At the PBEsol level, TiY2CaO6 (space group R3) shows a lowest Γ-point phonon frequency excluding acoustic modes (imaginary reported as negative) of 151.6 cm-1, an orientationally averaged electronic relative permittivity εr,∞ of 4.594, a directionally averaged long-wavelength refractive index of 2.143 and a birefringence (ne − no) of -0.069. At the r2SCAN level, IrLa4O7 (space group C2/m) (remark: the magnetic order is undecided) shows a highest magnetic moment on any atom of 0.17 Bohr magnetons, a saturation magnetization of 0.02 T, an absolute spin polarisation at the Fermi level of 26 % and a lowest energy among non-FM spin configurations, referenced to FM of 0.0 meV per magnetic atom. At the PET-OMat-S (machine-learned potential) level, Al2B5N6P (space group R3m) (+1.5% (0001) biaxial strain) (remark: without LO-TO splitting) shows a maximum zone-center phonon frequency (no LO-TO splitting) of 1166 cm-1. According to r2SCAN, an isolated Zn impurity in Heusler MnCo2Si (space group Fm-3m) (remark: it replaces Mn; with a chemical potential of -1.0 eV for the replaced atom) has a heat of solution with respect to the pure elemental solute of 0.30 eV. At the HSE06+BSE level, LaBa2AsO6 (space group C2/m) (remark: doubtful) shows a binding energy of the first direct exciton of 0.708 eV and a 589 nm refractive index with excitonic contributions included of 2.061. According to r²SCAN+rVV10, Cu2LaSb2O4Se2 (space group I4/mmm) has a nearest-neighbour bond length d(Sb–O) of 2.17 Å, a nearest-neighbour bond length d(Cu–Se) of 2.44 Å and a nearest-neighbour bond length d(La–O) of 2.47 Å. At the r2SCAN level, Al3IrZr3Si2 (space group P-62m) shows a volume-normalised absorption cross-section of a small spherical particle in water over 400–700 nm of 12 μm²/μm³ and a volume-normalised absorption cross-section of a small spherical particle in water over 700–1350 nm of 4.8 μm²/μm³. At the r2SCAN level, fluorite-type Sn2Pt (space group Fm-3m) (-2.4% (110) biaxial strain) shows a lowest Γ-point phonon frequency excluding acoustic modes (imaginary reported as negative) of 121.7 cm-1. At the r²SCAN+rVV10 level, ZrSeS (space group P63mc) shows an effective mass of holes in the a–b plane of 0.33 mₑ and a hole mass parallel to the c-axis of 2.1 mₑ. At the r2SCAN level, Al2InIr2NiTi3 (space group Amm2) shows a ρλ along the worst axis of 165 ×10⁻¹⁶ Ω m². At the r2SCAN level, a neutral oxygen vacancy (V_{O}) (site 1 of 3) in double perovskite NbAlCa2O6 (40-atom host supercell) shows a computed largest energy gap near the Fermi level of 3.119 eV and a computed electronic gap between occupied and empty levels of 0.737 eV. At the PET-OMat-S (machine-learned potential) level, Zn6CdS7 (space group R3m) shows a volume of 21.0 A^3/atom. At the r2SCAN level, Pd2Rh3Nb3 (space group Immm) shows a ρλ along the worst axis of 21.8 ×10⁻¹⁶ Ω m². According to HSE06+SOC, valence-band holes in wolframite-type magnesium molybdate has a maximum power factor divided by relaxation time at 300 K of 24 ×10¹⁰ W/(m K² s), a maximum power factor divided by relaxation time at 600 K of 38 ×10¹⁰ W/(m K² s) and a maximum power factor divided by relaxation time at 900 K of 41 ×10¹⁰ W/(m K² s). At the r²SCAN+rVV10 with HSE06 band edges level, a PdCoO2(01-15) [R-3m]/Ag2BaSnSe4(010) [I222] Schottky contact (remark: this method failed a lab check: a barrier's change between two metals on one substrate) shows an n-type Schottky barrier of 0.85 eV and a p-type Schottky barrier of 0.02 eV. According to r²SCAN+rVV10, PuPbAg2Cl8 (space group P-1) has a formation energy of -1.44 eV per atom. According to r2SCAN, AuFe3N (space group Pm-3m) has a real part of the dielectric function at 633 nm of 3.0 and an imaginary permittivity ε″ at 633 nm of 19. According to mBEEF, Ga4HgAs4Se (space group R3m) (remark: doubtful: it includes the strain energy of another functional's geometry) has a formation energy of -0.37 eV per atom. According to rev-vdW-DF2, a two-dimensional crystal of PbCN2 (lead cyanamide) (space group Pnma) (2 layers thick) has a surface electron affinity of 2.86 eV. According to r2SCAN, Ni3Fe (space group Imm2) has a saturation magnetization of 1.35 T and a spin polarization ratio at the Fermi level of -74 %. Measurements on Ni3Fe (Cu3Au type, Pm-3m) find a saturation magnetisation of 1.257 T (ordered, approximate). At the LDA level, PdPtSi (space group Pnma) shows a DOS near EF (about ±0.4 eV) of 0.192 states/eV per atom. At the PET-OMat-S (machine-learned potential) level, NiGeSb (space group R-3m) shows a lowest Γ-point phonon frequency excluding acoustic modes (imaginary reported as negative) of 28.08 cm-1. According to r2SCAN, MoZr3 (space group P4/nmm) (remark: doubtful) has a DOS near EF (about ±0.2 eV) of 1.423 states/eV per atom. At the r2SCAN level, VFeSi2 (space group Immm) shows a maximum integrated spin magnetization within an atomic sphere of 1.60 Bohr magnetons and an energy difference E_non-AM − EAM between the most stable non-altermagnetic and altermagnetic orders of -67 meV per magnetic atom.